DFT results

compound  space group  theory  result
Sc2TiTe4  Cmmm  PET-OMat-S (machine-learned potential)  unit cell volume (14 atoms) 390.4 Å³
trigonal Cu2InScO4  P-3m1, trigonal  DFT (PBEsol)  unit cell volume (Z = 1) 104.8 Å³
monoclinic Ag2HgGeSe3S  Cm, monoclinic  r²SCAN+rVV10  unit cell volume (Z = 2) 399.2 Å³
monoclinic Cs4IrO4  C2/m, monoclinic  r²SCANh  unit cell volume 444.6 Å³; number of formula units Z 2; volume per atom 24.70 Å³
Na2Mg(SO3)2·2H2O  P-1  r²SCAN+rVV10  unit cell volume (Z = 1) 188.4 Å³
cubic LaBi3  Pm-3m, cubic  AM05  unit cell volume (4 atoms) 123.8 Å³
trigonal GeAs2CTe5  P3m1, trigonal  rev-vdW-DF2  unit cell volume (9 atoms) 225.1 Å³
orthorhombic Ba4Se3Te  Pmmm, orthorhombic  DFT (PBEsol)  unit cell volume 295.7 Å³; number of formula units Z 1
trigonal CdBeSeTe  P3m1, trigonal  PET-OMat-S (machine-learned potential)  unit cell volume (Z = 2) 209.4 Å³
cubic zinc thiogallate (ZnGa2S4)  Fd-3m, cubic  hybrid DFT (HSE06)  unit cell volume (56 atoms) 1045 Å³; volume per atom 18.67 Å³
ZrO2  Pca21  DFT (PBEsol)  unit cell volume 135.5 Å³; number of formula units Z 4
tetragonal ScAsS  P4/nmm, tetragonal  DFT (PBEsol)  unit cell volume (Z = 2) 105.6 Å³
Ca4SnGeTe6  C2/m  DFT (PBEsol)  unit cell volume 731.6 Å³; number of atoms in the cell 24; volume per atom 30.49 Å³
hexagonal PdNi5  P-6m2, hexagonal  MACE-MPA-0 (machine-learned potential)  unit cell volume 70.97 Å³; number of formula units Z 1
monoclinic KLiTiO3  C2/c, monoclinic  hybrid DFT (HSE06)  unit cell volume 301.9 Å³; number of atoms in the cell 24
Cu2Cr3TaS8  R-3m  DFT (r2SCAN)  unit cell volume (hexagonal axes) 738.4 Å³; number of formula units Z 3; volume per atom 17.58 Å³
monoclinic C13H12N2O2  Cc, monoclinic  r²SCAN+rVV10  unit cell volume 1096 Å³; number of atoms in the cell 116; volume per atom 9.450 Å³
tetragonal K2CaCdP2  P-4m2, tetragonal  SCAN+rVV10  unit cell volume (6 atoms) 163.4 Å³
orthorhombic lithium perchlorate (LiClO4)  Pnma, orthorhombic  r²SCAN+D3  unit cell volume 275.5 Å³; number of formula units Z 4
monoclinic Hf2NbN3  C2/m, monoclinic  DFT (r2SCAN)  unit cell volume (Z = 4) 272.2 Å³
cubic AlHf4Se4S4  F-43m, cubic  r²SCAN+rVV10  unit cell volume (52 atoms) 1180 Å³
orthorhombic silicon monosulfide (SiS)  Cmc21, orthorhombic  r²SCAN+D4  unit cell volume (8 atoms) 178.3 Å³; volume per atom 22.29 Å³
monoclinic Pt4Ag3Au5  Cm, monoclinic  DFT (r2SCAN)  unit cell volume 396.5 Å³; number of formula units Z 2
orthorhombic Ba2F5  Ibam, orthorhombic  optB88-vdW  unit cell volume 488.0 Å³; number of atoms in the cell 28; volume per atom 17.43 Å³